Compound  Space group  Method  Result
hexagonal ZnNaSb  P6$_3$mc  DFT (r2SCAN)  volume of the conventional unit cell 135.2 Å³; number of atoms in the cell 6; volume per atom 22.53 Å³
Li5Sc2Nb2C3  P-3m1  DFT (r2SCAN)  volume of the conventional unit cell (Z = 1) 207.6 Å³
monoclinic Mn$_2$TlS$_4$  P2/m  DFT (r2SCAN)  volume of the conventional unit cell 158.6 Å³; number of atoms in the cell 7
tetragonal AlIn$_2$AsSb$_2$  I$\bar{4}$m2  DFT-LDA  volume of the conventional unit cell (12 atoms) 357.8 Å³
hcp Zn  P63/mmc  DFT (r2SCAN)  volume of the conventional unit cell (2 atoms) 28.79 Å³
cubic SnTa$_6$Sb  Pm$\bar{3}$  DFT (PBE)  volume of the conventional unit cell 149.7 Å³; number of atoms in the cell 8
orthorhombic TiS$_2$  Pbca  DFT (r2SCAN)  volume of the conventional unit cell 416.2 Å³; number of atoms in the cell 24; volume per atom 17.34 Å³
monoclinic Pd$_6$TeSe$_7$  Cm  r2SCAN+D3(BJ)  volume of the conventional unit cell 554.3 Å³; number of formula units Z 2
hexagonal ScKO$_2$  P6$_3$/mmc  SCAN  volume of the conventional unit cell 109.0 Å³; number of atoms in the cell 8
orthorhombic Rh$_3$NiNa$_2$B$_4$  C222  DFT (r2SCAN)  volume of the conventional unit cell 535.6 Å³; number of atoms in the cell 40; volume per atom 13.39 Å³
tetragonal RhTi$_2$  I4/mmm  MS-B86bl  volume of the conventional unit cell (6 atoms) 91.88 Å³; volume per atom 15.31 Å³
pyrite-type CoTe$_2$  -  SevenNet-0 (machine-learned potential)  volume of the conventional unit cell (Z = 4) 252.8 Å³
hexagonal AgZr$_6$Sb$_2$  P$\bar{6}$2m  DFT (r2SCAN)  volume of the conventional unit cell (Z = 1) 201.2 Å³
GaAlN2  P-6m2  rSCAN  volume of the conventional unit cell (4 atoms) 42.13 Å³
tetragonal AlBP$_2$  P$\bar{4}$m2  DFT-LDA  volume of the conventional unit cell 61.88 Å³; number of atoms in the cell 4
trigonal Bi$_4$InSe$_7$  P$\bar{3}$m1  r2SCAN+rVV10  volume of the conventional unit cell (Z = 1) 340.4 Å³
trigonal In$_4$Mg$_2$Se$_3$S$_5$  P3m1  r2SCAN+rVV10  volume of the conventional unit cell 346.6 Å³; number of formula units Z 1
orthorhombic Ga$_3$AlPBi$_3$  Pmm2  DFT (r2SCAN)  volume of the conventional unit cell 229.8 Å³; number of atoms in the cell 8
Sr4ON2  Fd-3m  DFT (r2SCAN)  volume of the conventional unit cell (56 atoms) 1254 Å³
monoclinic WReS$_4$  Pm  PBE+D3(BJ)  volume of the conventional unit cell 102.9 Å³; number of atoms in the cell 6
cubic Ir$_6$Hf$_2$C  Fm$\bar{3}$m  MACE-MPA-0 (machine-learned potential)  volume of the conventional unit cell 519.1 Å³; number of formula units Z 4
Sr3Sb4  Fdd2  MACE-MPA-0 (machine-learned potential)  volume of the conventional unit cell 1965 Å³; number of formula units Z 8
orthorhombic Bi$_3$Al$_2$Ga  Imm2  SevenNet-l3i5+D3(BJ) (machine-learned potential)  volume of the conventional unit cell 389.0 Å³; number of formula units Z 2
orthorhombic AlNi$_2$Sr$_2$  Fdd2  DFT (PBE)  volume of the conventional unit cell 909.6 Å³; number of atoms in the cell 40; volume per atom 22.74 Å³
cubic AuRhSr$_2$Ba$_6$  Fm$\bar{3}$m  DFT (r2SCAN)  volume of the conventional unit cell (Z = 4) 2094 Å³
orthorhombic NiPS  Pbcn  HSE06+D3  volume of the conventional unit cell (24 atoms) 357.8 Å³
TmNi3Be2  P6/mmm  DFT (PBE)  volume of the conventional unit cell (Z = 1) 73.02 Å³; volume per atom 12.17 Å³
monoclinic Mo$_6$HfS$_{14}$I$_4$Br$_2$Cl$_6$  C2/m  r2SCAN+rVV10  volume of the conventional unit cell 1748 Å³; number of formula units Z 2
tetragonal Ag$_2$YMg  P4/mmm  hybrid DFT (HSE06)  volume of the conventional unit cell 86.07 Å³; number of formula units Z 1; volume per atom 21.52 Å³
monoclinic Pb$_2$SeS  C2/m  hybrid DFT (HSE06)  volume of the conventional unit cell (16 atoms) 447.2 Å³; volume per atom 27.95 Å³
cubic GaIr$_2$V  Fm$\bar{3}$m  DFT (PBEsol)  volume of the conventional unit cell (16 atoms) 221.0 Å³; volume per atom 13.81 Å³
tetragonal Al$_2$GeSb$_2$  P$\bar{4}$2m  r2SCAN+rVV10  volume of the conventional unit cell 2228 Å³; number of formula units Z 16